{"formula": "TlZnScSe3", "sg": "R3m", "case": "gap: HSE06, wavelength: 589, thickness: 500", "xc": "r²SCAN with independent particles and HSE06's gap, where absorption reaches 1 per μm", "remark": "by direct transitions alone, 0.74 eV above the indirect gap", "E(α = 1 μm⁻¹) [eV]": 2.31}
{"formula": "MnZrO3", "sg": "R-3", "xc": "r²SCAN with independent particles and HSE06's gap, where absorption reaches 1 per μm", "remark": "by direct transitions alone, 0.08 eV above the indirect gap", "E(α = 1 μm⁻¹) [eV]": 4.57}
{"formula": "GaO", "sg": "P4_2/m", "xc": "r²SCAN with independent particles and HSE06's gap, where absorption reaches 1 per μm", "remark": "by direct transitions alone, 0.36 eV above the indirect gap", "E(α = 1 μm⁻¹) [eV]": 3.80}
{"formula": "V2SiO4", "sg": "Fd-3m", "case": "gap: own, wavelength: 589, thickness: 500", "xc": "r²SCAN+U with independent particles and r²SCAN+U's gap, where absorption reaches 1 per μm", "E(α = 1 μm⁻¹) [eV]": 2.45}